Simulation summary

Calculations on BaCO3 (R-3c) with PBEsol yield a volume of the unit cell (hexagonal axes, Z = 6) of 500.3 Å³.
With HSE06+D3, we obtain for Sc4S4TeSe (C2/m, monoclinic) a unit cell volume of 477.2 Å³ and a number of atoms in the cell of 20.
Calculations on BiAu3Te4 (C2/m, monoclinic) with PBEsol yield a unit cell volume (16 atoms) of 420.3 Å³.
With PBEsol, we obtain for NiCo3 (Pm-3m, cubic) a unit cell volume of 41.50 Å³ and a number of formula units Z of 1.
Calculations on CuP2 (P21/c) with r2SCAN yield a conventional cell volume (Z = 4) of 192.1 Å³.
Calculations on Cu4PdAg7Ta4 (I4mm, tetragonal) with PBEsol yield a unit cell volume (32 atoms) of 489.2 Å³ and a volume per atom of 15.29 Å³.
With PBEsol, we obtain for Ni3CoNb2Si4 (C222, orthorhombic) a volume of the unit cell (Z = 2) of 252.5 Å³ and a volume per atom of 12.62 Å³.
Calculations on Al2CoLi (Fm-3m, cubic) with r2SCAN yield a unit cell volume (16 atoms) of 196.3 Å³.
Calculations on WIrO4 (Cmmm) with PET-OMat-S (machine-learned potential) (remark: doubtful: it relaxed to a cell whose proportions differ from the given one's by over 8%) yield a cell volume V of 138.4 Å³ and a number of atoms in the cell of 12.
Calculations on Sn3Si5 (R3, rhombohedral) with r2SCAN yield a unit-cell volume (hexagonal axes) of 548.2 Å³ and a number of formula units Z of 3.
With HISS+SOC, we obtain for Zr3Te2Se (Cmcm, orthorhombic) a cell volume V (24 atoms) of 534.1 Å³.
Calculations on V8AlGa3 (Immm) with PET-MAD-S 1.6 (machine-learned potential) yield a cell volume V of 331.6 Å³ and a number of formula units Z of 2.
Calculations on SiSSe (C2/m, monoclinic) with rVV10 yield a conventional cell volume (Z = 4) of 316.2 Å³ and a volume per atom of 26.35 Å³.
With SevenNet-0 (machine-learned potential), we obtain for HgCd4MgSe6 (Cm, monoclinic) a cell volume V (24 atoms) of 711.4 Å³.
Calculations on hübnerite (WMnO4) with PBEsol yield a unit cell volume of 134.7 Å³ and a number of atoms in the cell of 12.
Calculations on C2H6Cd (P21/c, monoclinic) with rVV10 yield a volume of the unit cell of 371.2 Å³ and a number of atoms in the cell of 36.
With PBE+U, we obtain for SnSi2O6 (C222) a unit-cell volume of 297.5 Å³ and a number of atoms in the cell of 18.
With r2SCAN, we obtain for NbLiF6 (C2/m, monoclinic) a cell volume V of 225.0 Å³ and a number of formula units Z of 2.
Calculations on MoTaS3Se (P3m1, trigonal) with r2SCAN+rVV10 yield a unit cell volume (6 atoms) of 116.8 Å³.
Calculations on Li4Ag2ZnGa (R3m) with MACE-MPA-0 (machine-learned potential) yield a unit-cell volume (hexagonal axes, 24 atoms) of 376.9 Å³.
With SG4, we obtain for HgGe3C2 (P3m1) a unit cell volume (6 atoms) of 97.66 Å³ and a volume per atom of 16.28 Å³.
Calculations on PbSnSi2Ge4 (I-4, tetragonal) with PET-OMAD-S (machine-learned potential) yield a cell volume V of 402.1 Å³ and a number of atoms in the cell of 16.
With rev-vdW-DF2, we obtain for ZnTe (F-43m) a unit cell volume of 236.2 Å³, a number of atoms in the cell of 8 and a volume per atom of 29.53 Å³.
Calculations on Rb2MgH4 (Pnma) with r2SCAN yield a unit cell volume (Z = 4) of 572.6 Å³.